DFT results

Compound  Symmetry  System  Method  Remark  Result
GaGe2In2ScTe6  C2, no. 5  -  r2SCAN  -  atomic volume 28.8 A^3/atom
C2HfNb  R-3m, no. 166  -  r2SCAN  -  spin polarization of the current (negative for minority spin) 0.00 %; ħω_p (minimum over directions) 5.75 eV; plasma frequency maximized over polarization directions 6.02 eV; ρλ 10.6 10⁻¹⁶ Ω m²; best-axis ρλ product 9.8 10⁻¹⁶ Ω m²; ρ × λ (worst-case axis) 11.0 10⁻¹⁶ Ω m²
a-B0.5Y0.32Al0.18O1.5  -  -  r²SCAN+rVV10  a learned potential made the glass  ⟨Z*⟩ of Al 2.79 e; ⟨Z*⟩ of B 2.20 e; ⟨Z*⟩ of O -1.84 e; ⟨Z*⟩ of Y 3.67 e
sinoite (disilicon dinitride oxide)  -  oxygen on the nitrogen site neighboring oxygen on the nitrogen site  HSE06  -  metastable (+2/+1) CTL above the VBM 3.59 eV; metastable (+2/+1) CTL below the CBM 3.02 eV